First-principles data

Ta (Im-3m) by PW91 -> density of electronic states g(E) within roughly 0.4 eV on either side of the Fermi level 1.300 states/eV per atom
Al1 Co6 P4 (P-6m2, No. 187) by SCAN -> density of electronic states g(E) within roughly 0.4 eV on either side of the Fermi level 0.573 states/eV per atom
Co1 Mn2 Ni1 P2 (P21/m, No. 11) by DFT-LDA -> density of electronic states g(E) within roughly 0.4 eV on either side of the Fermi level 0.696 states/eV per atom, near-E_F spin polarization -33.04 %, largest on-site spin moment 2.253 μB
rock salt hafnium mononitride by GGA-PBE -> density of electronic states g(E) within roughly 0.4 eV on either side of the Fermi level 0.300 states/eV per atom